r2SCAN+rVV10 gives a-(SiO2)0.866(K2O)0.07(TiO2)0.064 (remark: a learned potential made the glass; the cells have voids) a Cahill-Pohl minimum thermal conductivity at 300 K of 0.94 W/(m K), a Cahill-Pohl minimum thermal conductivity at high temperature of 1.1 W/(m K), a longitudinal speed of sound of 5.29 km/s and a transverse speed of sound of 3.20 km/s. r2SCAN+rVV10 predicts that amorphous As32Ge18S50 (remark: a learned potential made the glass; its conductivities tend to be high) has a Cahill-Pohl minimum thermal conductivity at 300 K of 0.36 W/(m K), a Cahill-Pohl minimum thermal conductivity at high temperature of 0.36 W/(m K), a longitudinal speed of sound of 2.73 km/s and a transverse speed of sound of 1.54 km/s. r2SCAN+rVV10 gives amorphous Si72Ca17Y11 oxynitride with 39% N (remark: a learned potential made the glass) a Cahill-Pohl minimum thermal conductivity at 300 K of 1.2 W/(m K), a Cahill-Pohl minimum thermal conductivity at high temperature of 1.5 W/(m K), a longitudinal speed of sound of 6.94 km/s and a transverse speed of sound of 3.90 km/s. r2SCAN+rVV10 predicts that amorphous Ta71Al17Y12 oxide (remark: a learned potential made the glass) has a Cahill-Pohl minimum thermal conductivity at 300 K of 0.78 W/(m K), a Cahill-Pohl minimum thermal conductivity at high temperature of 0.84 W/(m K), a longitudinal speed of sound of 4.16 km/s and a transverse speed of sound of 2.26 km/s. r2SCAN+rVV10 gives a-As0.2Sb0.27Te0.53 (remark: a learned potential made the glass; its conductivities tend to be high) a Cahill-Pohl minimum thermal conductivity at 300 K of 0.24 W/(m K), a Cahill-Pohl minimum thermal conductivity at high temperature of 0.25 W/(m K), a longitudinal speed of sound of 2.23 km/s and a transverse speed of sound of 1.19 km/s. r2SCAN+rVV10 gives a-In0.49Sn0.37Si0.14O1.75 (remark: a learned potential made the glass) a Cahill-Pohl minimum thermal conductivity at 300 K of 0.92 W/(m K), a Cahill-Pohl minimum thermal conductivity at high temperature of 1.0 W/(m K), a longitudinal speed of sound of 5.04 km/s and a transverse speed of sound of 2.58 km/s. r2SCAN+rVV10 gives a-Zr0.86Bi0.09Ti0.05O1.96 (remark: a learned potential made the glass) a Cahill-Pohl minimum thermal conductivity at 300 K of 1.0 W/(m K), a Cahill-Pohl minimum thermal conductivity at high temperature of 1.2 W/(m K), a longitudinal speed of sound of 5.59 km/s and a transverse speed of sound of 2.85 km/s. r2SCAN+rVV10 predicts that amorphous Hf47Si31Zr22 oxide (remark: a learned potential made the glass) has a Cahill-Pohl minimum thermal conductivity at 300 K of 0.96 W/(m K), a Cahill-Pohl minimum thermal conductivity at high temperature of 1.1 W/(m K), a longitudinal speed of sound of 5.02 km/s and a transverse speed of sound of 2.75 km/s.